Simulation summary

When CrPt<sub>6</sub>Ag [No. 123] is calculated with r²SCAN, the plasma frequency is 4.38 eV, the rms electron group velocity at E<sub>F</sub> is 3.36 ×10⁵ m/s, the product of resistivity and mean free path is 9.47 ×10⁻¹⁶ Ω m², the lowest plasma frequency ω<sub>p</sub> is 3.85 eV, the ω<sub>p</sub>,max is 4.62 eV and the resistivity–mean free path product along the best axis is 8.54 ×10⁻¹⁶ Ω m².